Computed values

r²SCAN predicts that Bi2MgTe4 (R-3m) has a net spin moment of 0.00 μB per atom.
r²SCAN gives GdMoC2 (Pnma) a net spin moment of 0.00 μB per atom.
r²SCAN predicts that HfPd (Cmcm) has a net spin moment of 0.00 μB per atom.
r2SCAN+rVV10 predicts that Rb2La3AsS4 (R-3m) has a net spin moment of 0.00 μB per atom.
r2SCAN+rVV10 gives NaGeBr3 (R3c) a net spin moment of 0.00 μB per atom.
r2SCAN+rVV10 gives (HCl)(HI)2 (Cmc21) a net spin moment of 0.00 μB per atom.
r2SCAN+rVV10 predicts that AgSe2Br6 (P-1) has a net spin moment of 0.00 μB per atom.
r²SCAN predicts that Cu2FeGeS4 (I-42m) has a net spin moment of 0.00 μB per atom.
PBE+D3(BJ) predicts that VSnS4 (P2/m) has a net spin moment of 0.12 μB per atom.
r2SCAN+U predicts that honeycomb layered Na3Co2SbO6 (remark: the magnetic order is undecided) has a net spin moment of 0.50 μB per atom.
r2SCAN+rVV10 gives AsTeI (C2/m) a net spin moment of 0.00 μB per atom.
r2SCAN+D4 gives AcOI (P4/nmm) a net spin moment of 0.00 μB per atom.
r²SCAN predicts that Na4Ni3MnO8 (R-3m) (remark: the magnetic order is undecided) has a net spin moment of 0.06 μB per atom.
r2SCAN+rVV10 gives Pb3O2(OH)2 (C2/c) a net spin moment of 0.00 μB per atom.
r²SCAN predicts that SiClF2 (P-1) has a net spin moment of 0.00 μB per atom.
r²SCAN gives Ti2TaAgCd (Fmm2) (remark: the magnetic order is undecided) a net spin moment of 0.01 μB per atom.
r2SCAN+rVV10 predicts that ThAsPo2 (Cmcm) has a net spin moment of 0.00 μB per atom.
r²SCAN gives NaLuF4 (Cmc21) a net spin moment of 0.00 μB per atom.
r²SCAN gives TiTaB (Cmcm) a net spin moment of 0.00 μB per atom.
r²SCAN predicts that NiIn2Sn (Cmcm) has a net spin moment of 0.00 μB per atom.
r²SCAN gives Mg3Co4Ge4 (I-43m) a net spin moment of 0.00 μB per atom.
r2SCAN+U predicts that AgMnO2 (C2/m) has a net spin moment of 0.83 μB per atom.
r2SCAN+rVV10 gives Ba4SbI5 (Cmmm) a net spin moment of 0.00 μB per atom.
PBEsol predicts that RuReO4 (I41md) has a net spin moment of 0.00 μB per atom.
r²SCAN gives Sc5Ga13 (Cmmm) a net spin moment of 0.00 μB per atom.
r²SCAN predicts that NaYBeF6 (P-6) has a net spin moment of 0.00 μB per atom.
r²SCAN gives La2AcNpO8 (P21/m) a net spin moment of 0.00 μB per atom.
r2SCAN+rVV10 predicts that CoSbSe2S (Pnma) has a net spin moment of 0.00 μB per atom.
r2SCAN+rVV10 gives CaMn2N2 (P-3m1) a net spin moment of 0.00 μB per atom.
r2SCAN+rVV10 gives RbTlAc2Te4 (R-3m) a net spin moment of 0.00 μB per atom.
r2SCAN+rVV10 predicts that La4Y2Pb2C (I4/mmm) has a net spin moment of 0.00 μB per atom.
r²SCAN predicts that La2Mn2O3Se2 (I4/mmm) has a net spin moment of 0.00 μB per atom.